First-principles data

| formula | symmetry | theory | remark | result |
|---|---|---|---|---|
| vacancy-ordered double perovskite cesium hexachlorotellurate | - | DFT-PBEsol | - | volume of the conventional unit cell 1134 Å³; number of formula units Z 4; volume per atom 31.49 Å³ |
| orthorhombic sodium tetrahydroxyborate | P2_12_12_1, no. 19 | r2SCAN+rVV10 | - | volume of the conventional unit cell (Z = 4) 320.4 Å³ |
| rhombohedral NaInSe2 | R-3m, no. 166 | DFT-PBEsol | - | volume of the conventional unit cell (hexagonal axes, Z = 3) 285.6 Å³ |
| hexagonal ScAuO2 | P6_3/mmc, no. 194 | DFT (LDA) | - | unit cell volume 105.4 Å³; number of atoms in the cell 8; volume per atom 13.18 Å³ |
| cubic RuIr3 | Pm-3m, no. 221 | DFT-PBE | - | unit-cell volume (4 atoms) 57.25 Å³ |
| KLuZnTe3 | Cmcm | r2SCAN+rVV10 | - | unit cell volume (Z = 4) 757.2 Å³; volume per atom 31.55 Å³ |
| monoclinic Ta3WC4 | C2/c, no. 15 | SevenNet-l3i5 (machine-learned potential) | - | unit cell volume (Z = 4) 355.4 Å³; volume per atom 11.11 Å³ |
| rhombohedral K6SnBr8 | R-3, no. 148 | r2SCAN+rVV10 | - | volume of the unit cell (hexagonal axes, Z = 3) 1543 Å³ |
| cubic Pd3Rh | Pm-3m, no. 221 | DFT-PBE | - | unit-cell volume 60.05 Å³; number of formula units Z 1 |
| tetragonal NbMoPt6Zn4 | I4/mmm, no. 139 | r2SCAN-L | - | unit cell volume 359.8 Å³; number of atoms in the cell 24 |
| D019 Ti3In | P6_3/mmc, no. 194 | DFT-r2SCAN | - | cell volume V (8 atoms) 143.8 Å³; volume per atom 17.98 Å³ |
| perovskite CaCrO3 | - | MACE-MPA-0 (machine-learned potential) | not the ground state | cell volume V 221.2 Å³; number of atoms in the cell 20 |
| Ti3Zn2O | P4132 | DFT-r2SCAN | - | unit-cell volume 314.4 Å³; number of formula units Z 4 |
| monoclinic gadolinium(III) chloride | C2/m, no. 12 | r2SCAN+rVV10 | - | volume of the conventional unit cell (Z = 4) 493.4 Å³; volume per atom 30.84 Å³ |
| triclinic Si2Te2I | P-1, no. 2 | rVV10 | - | conventional cell volume 356.5 Å³; number of atoms in the cell 10; volume per atom 35.65 Å³ |
| MgPd5Al2 | I4/mmm | DFT-HSE06 | - | volume of the unit cell (Z = 2) 236.3 Å³; volume per atom 14.77 Å³ |